DFT results

MnO4Sc2 in No. 227
functional: r²SCAN+U
volume of the conventional unit cell (Z = 8): 691.0 Å³

SrCu4P2 in R-3m
functional: PBEsol
volume of the conventional unit cell (hexagonal axes, Z = 3): 319.4 Å³
volume per atom: 15.21 Å³

ordered GeS0.5Te0.5 in No. 8
functional: SevenNet-0 (machine-learned potential)
volume of the conventional unit cell: 418.1 Å³
number of atoms in the cell: 16
volume per atom: 26.13 Å³

AsNa3Se4 in No. 114
functional: SevenNet-l3i5 (machine-learned potential)
volume of the conventional unit cell (16 atoms): 419.7 Å³
volume per atom: 26.23 Å³

MgSe in No. 8
functional: optB88-vdW
volume of the conventional unit cell (12 atoms): 318.3 Å³

AlAs3Ga2Ge3O18 in No. 149
functional: r²SCAN+rVV10
volume of the conventional unit cell (Z = 1): 249.8 Å³

CaPt2Sr3 in No. 115
functional: r²SCAN+rVV10
volume of the conventional unit cell: 187.4 Å³
number of formula units Z: 1

Ca5I2Se4 in No. 164
functional: r²SCAN+rVV10
volume of the conventional unit cell: 323.5 Å³
number of formula units Z: 1